| Formula | Symmetry | Theory | Result |
|---|---|---|---|
| hexagonal AlIr$_{3}$Zr$_{2}$ | P6$_{3}$/mmc, hexagonal | DFT-r2SCAN | electric field gradient V$_{zz}$ at Zr 3.00 ×10²¹ V/m²; (V$_{xx}$ − V$_{yy}$)/V$_{zz}$ at the Zr site 0.00; Zr NQCC (absolute value) 12.8 MHz; highest zero-field quadrupole resonance frequency of the Zr nuclei 3.83 MHz; electric field gradient V$_{zz}$ at Al -2.73 ×10²¹ V/m²; (V$_{xx}$ − V$_{yy}$)/V$_{zz}$ at the Al site 0.00 |
| trigonal AgBr$_{8}$K$_{3}$Mn$_{2}$ | P$\bar{3}$m1, trigonal | r2SCAN+U+rVV10 | electric field gradient V$_{zz}$ at Ag -1.42 ×10²¹ V/m²; (V$_{xx}$ − V$_{yy}$)/V$_{zz}$ at the Ag site 0.00; electric field gradient V$_{zz}$ at Mn -3.54 ×10²¹ V/m²; (V$_{xx}$ − V$_{yy}$)/V$_{zz}$ at the Mn site 0.00; Mn NQCC (absolute value) 28.2 MHz; highest zero-field quadrupole resonance frequency of the Mn nuclei 8.47 MHz |
| orthorhombic Br$_{6}$Pb$_{4}$Se | Imm2, orthorhombic | r2SCAN+rVV10 shifted to the HSE06 gap | RI (long-wavelength limit) 2.49; ε$_{∞}$ 6.22; 589 nm refractive index 2.68; birefringence Δn at long wavelengths 0.067; optical birefringence at 589 nm 0.066; direct optical absorption onset E$_{onset}$ at 1 μm⁻¹ 2.82 eV |
| rhombohedral Cu$_{5}$Zn$_{12}$Zr$_{2}$ | R$\bar{3}$m, rhombohedral | DFT-r2SCAN | electronic density of states at the Fermi level N(E$_{F}$) 0.36 per eV per atom |